Computed values

| formula | symmetry | functional | result |
|---|---|---|---|
| Au3 Be4 Cd1 | R3 | r2SCAN | cell volume (hexagonal axes, 24 atoms) 319.4 Å³ |
| Ga2 Nb1 W5 | P-4m2 | PBEsol | cell volume 123.1 Å³; number of atoms in the cell 8 |
| Al1 B3 Ga2 N6 | P31m | PBEsol | cell volume (Z = 1) 101.2 Å³; volume per atom 8.429 Å³ |
| Cu2 Fe3 Ni3 | Cmmm | r2SCAN | cell volume 180.6 Å³; number of atoms in the cell 16 |
| Ca3Zn4 | Immm | optB88-vdW | cell volume (Z = 2) 332.0 Å³ |
| Al4 Ca2 Ga1 Pd3 | P-4m2 | r2SCAN | cell volume 190.5 Å³; number of formula units Z 1 |
| HAlO2 | Pmn21 | PBEsol | cell volume 55.92 Å³; number of formula units Z 2; volume per atom 6.990 Å³ |
| In1 Rh2 Ta2 | I4/mmm | HSE06 | cell volume 168.0 Å³; number of formula units Z 2; volume per atom 16.80 Å³ |